We ran DD-RSH-CAM on Mg on Al's site in Al2CS (P-4m2) and found that its (-/0) acceptor level above the valence band is 1.13 eV and its (-/0) acceptor level below the conduction band is 0.40 eV.
When the (S_O + O_i) complex in alpha-quartz O2Si (No. 154) is calculated with HSE06 (remark: S_O–O_i(+2) has rearranged away from the named sites; the host may rearrange around S_O–O_i(+2)), the (+/2+) double donor level above the valence band is 0.89 eV and the (+/2+) double donor level below the conduction band is 6.89 eV.
When a N_O center in AlInO3 (No. 194) (Wyckoff position 4f (1/3, 2/3, 0.09)) is calculated with HSE06, the (0/2+) transition level above the valence band is 1.09 eV, the (0/2+) transition level below the conduction band is 2.96 eV, the (-/0) acceptor level above the valence band is 1.74 eV and the (-/0) acceptor level below the conduction band is 2.31 eV.
We ran HSE06 on a W_Sr center in O6Sr3W (No. 14) and found that its (4+/5+) transition level above the valence band is 1.21 eV, its (4+/5+) transition level below the conduction band is 3.32 eV, its (3+/4+) transition level above the valence band is 3.65 eV, its (3+/4+) transition level below the conduction band is 0.88 eV, its (2+/3+) triple donor level above the valence band is 4.02 eV and its (2+/3+) triple donor level below the conduction band is 0.51 eV.